At the HSE06 level, Na₂GeO₃ in Cmc2₁, orthorhombic shows a largest principal value of the lattice thermal conductivity tensor at 300 K (HSE06, phonon BTE) of 5.16 W/mK. At the HSE06 level, Mg₂GaSbN₄ in Pc, monoclinic (temperature: 300) shows a largest principal value of the lattice thermal conductivity tensor at 300 K (HSE06, phonon BTE) of 55.61 W/mK, a κ_L,avg (300 K, isotopically pure, BTE, HSE06) of 53.59 W/mK, a relative weight of the four-phonon channel in the scattering of phonons that carry heat, from HSE06-based Boltzmann transport at 300 K of 2.2 %, a phonon mean-free-path at a normalised accumulated thermal conductivity of 0.5 at 300 K (Peierls–Boltzmann equation, HSE06) of 350.1 nm, a κ_L along a at 300 K (HSE06, BTE) of 49.07 W/mK and a κ_L along b at 300 K (BTE, HSE06) of 51.15 W/mK. At the HSE06 level, Li₅AgTa₂Te₈ in I4̄m2, tetragonal (temperature: 300) shows a largest principal value of the lattice thermal conductivity tensor at 300 K (HSE06, phonon BTE) of 1.17 W/mK, a κ_L,avg (300 K, isotopically pure, BTE, HSE06) of 1.08 W/mK, a HSE06 four-phonon scattering fraction for heat-carrying modes at 300 K of 36 %, a phonon mean-free-path at a normalised accumulated thermal conductivity of 0.5 at 300 K (Peierls–Boltzmann equation, HSE06) of 49.9 nm, a κ_L along a at 300 K (HSE06, BTE) of 1.03 W/mK and a κ_L along b at 300 K (BTE, HSE06) of 1.03 W/mK. At the HSE06 level, Ba₂MgH₆ in P3̄m1, trigonal (temperature: 300) shows a largest principal value of the lattice thermal conductivity tensor at 300 K (HSE06, phonon BTE) of 5.61 W/mK, a κ_L,avg (300 K, isotopically pure, BTE, HSE06) of 4.99 W/mK, a relative weight of the four-phonon channel in the scattering of phonons that carry heat, from HSE06-based Boltzmann transport at 300 K of 4.9 %, a phonon mean-free-path at a normalised accumulated thermal conductivity of 0.5 at 300 K (Peierls–Boltzmann equation, HSE06) of 47.2 nm, a κ_L along a at 300 K (HSE06, BTE) of 4.59 W/mK and a κ_L along b at 300 K (BTE, HSE06) of 4.59 W/mK. According to HSE06, LuHO in F4̄3m, cubic (temperature: 300) has a largest principal value of the lattice thermal conductivity tensor at 300 K (HSE06, phonon BTE) of 31.35 W/mK, a κ_L,avg (300 K, isotopically pure, BTE, HSE06) of 31.38 W/mK, a relative weight of the four-phonon channel in the scattering of phonons that carry heat, from HSE06-based Boltzmann transport at 300 K of 8.1 %, a phonon mean-free-path at a normalised accumulated thermal conductivity of 0.5 at 300 K (Peierls–Boltzmann equation, HSE06) of 85.3 nm, a κ_L along a at 300 K (HSE06, BTE) of 31.35 W/mK and a κ_L along b at 300 K (BTE, HSE06) of 31.35 W/mK. According to HSE06, In₂MoO₆ in P4₂/mnm, tetragonal has a largest principal value of the lattice thermal conductivity tensor at 300 K (HSE06, phonon BTE) of 6.02 W/mK. According to HSE06, InGeO₃ in P3̄1m, trigonal has a largest principal value of the lattice thermal conductivity tensor at 300 K (HSE06, phonon BTE) of 22.07 W/mK and a Δκ_L/κ_L from natural to isotopically pure composition (HSE06, 300 K) of 0.92 %. According to HSE06, Y₂ScN₃ in P3̄m1, trigonal has a largest principal value of the lattice thermal conductivity tensor at 300 K (HSE06, phonon BTE) of 12.74 W/mK and a Δκ_L/κ_L from natural to isotopically pure composition (HSE06, 300 K) of 0 %.